DFT results

crystal & symmetry & theory & result \\
\hline
orthorhombic LaAgGa₂ & Cmcm & PET-OMat-S (machine-learned potential) & volume of the conventional unit cell 348.7 Å³; number of formula units Z 4; volume per atom 21.80 Å³ \\
Mn4SSeTe2 & R3m & PBE & volume of the conventional unit cell (hexagonal axes) 667.9 Å³; number of atoms in the cell 24 \\
trigonal ScGe₂SbSe₅ & P3m1 & rev-vdW-DF2 & conventional cell volume 217.1 Å³; number of atoms in the cell 9; volume per atom 24.12 Å³ \\
monoclinic KAg₂F₇ & C2/c & r2SCAN & cell volume V 597.6 Å³; number of atoms in the cell 40; volume per atom 14.94 Å³ \\